Calculations on ordered CuIn$_{0.5}$Al$_{0.5}$SeS [P1] with r²SCAN yield a maximum longitudinal piezoelectric modulus e of 0.28 C/m², an effective d$_{33}$ along the optimum direction of 3.1 pC/N, a max. piezo charge constant d (shear mode) of 4.8 pC/N, a hydrostatic charge coefficient d$_h$ (absolute value) of 0.9 pC/N, a piezoelectric voltage constant g$_{33}$ maximized over crystal orientation of 33.8 mV m/N and a maximum thickness-mode electromechanical coupling coefficient k_t² of 0.7 %.
Calculations on ZnInPS [R3m] with r²SCAN yield a maximum longitudinal piezoelectric modulus e of 0.11 C/m², an effective d$_{33}$ along the optimum direction of 0.8 pC/N, a max. piezo charge constant d (shear mode) of 1.7 pC/N, a hydrostatic charge coefficient d$_h$ (absolute value) of 1.2 pC/N, a piezoelectric voltage constant g$_{33}$ maximized over crystal orientation of 8.1 mV m/N and a maximum thickness-mode electromechanical coupling coefficient k_t² of 0.1 %.
With r²SCAN, we obtain for Sr6Bi2O11 [P1] a maximum longitudinal piezoelectric modulus e of 0.20 C/m², an effective d$_{33}$ along the optimum direction of 2.1 pC/N, a max. piezo charge constant d (shear mode) of 3.2 pC/N, a hydrostatic charge coefficient d$_h$ (absolute value) of 0.2 pC/N, a piezoelectric voltage constant g$_{33}$ maximized over crystal orientation of 17.1 mV m/N and a maximum thickness-mode electromechanical coupling coefficient k_t² of 0.2 %.
Calculations on La$_5$InS$_8$ [I-4] with r²SCAN yield a maximum longitudinal piezoelectric modulus e of 0.72 C/m², an effective d$_{33}$ along the optimum direction of 14.0 pC/N, a max. piezo charge constant d (shear mode) of 28.1 pC/N, a hydrostatic charge coefficient d$_h$ (absolute value) of 0.0 pC/N, a piezoelectric voltage constant g$_{33}$ maximized over crystal orientation of 51.2 mV m/N and a maximum thickness-mode electromechanical coupling coefficient k_t² of 1.9 %.
Calculations on C$_{10}$H$_{24}$BrN$_2$NaO$_5$ [C2] with r2SCAN+rVV10 and r2SCAN yield a maximum longitudinal piezoelectric modulus e of 0.24 C/m², a hydrostatic charge coefficient d$_h$ (absolute value) of 5.2 pC/N, a maximum thickness-mode electromechanical coupling coefficient k_t² of 5.6 %, a maximum effective transverse piezoelectric coefficient e$_{31}$,f of 0.21 C/m² and a largest energy harvesting figure of merit e$_{31}$,f²/ε of 1.1 GPa.
With r²SCAN, we obtain for MgIn2O4 [P4122] a maximum longitudinal piezoelectric modulus e of 0.00 C/m², an effective d$_{33}$ along the optimum direction of 0.0 pC/N, a max. piezo charge constant d (shear mode) of 0.1 pC/N, a hydrostatic charge coefficient d$_h$ (absolute value) of 0.0 pC/N, a piezoelectric voltage constant g$_{33}$ maximized over crystal orientation of 0.0 mV m/N and a maximum thickness-mode electromechanical coupling coefficient k_t² of 0.0 %.
With r²SCAN, we obtain for La$_6$MgSn$_2$S$_{14}$ [P3] a maximum longitudinal piezoelectric modulus e of 1.31 C/m², an effective d$_{33}$ along the optimum direction of 42.9 pC/N, a max. piezo charge constant d (shear mode) of 47.9 pC/N, a hydrostatic charge coefficient d$_h$ (absolute value) of 6.5 pC/N, a piezoelectric voltage constant g$_{33}$ maximized over crystal orientation of 159 mV m/N and a maximum thickness-mode electromechanical coupling coefficient k_t² of 10.8 %.
With r²SCAN, we obtain for Ag2TeS3 [Cc] a maximum longitudinal piezoelectric modulus e of 0.74 C/m², an effective d$_{33}$ along the optimum direction of 40.0 pC/N, a max. piezo charge constant d (shear mode) of 55.8 pC/N, a hydrostatic charge coefficient d$_h$ (absolute value) of 24.5 pC/N, a piezoelectric voltage constant g$_{33}$ maximized over crystal orientation of 339 mV m/N and a maximum thickness-mode electromechanical coupling coefficient k_t² of 15.8 %.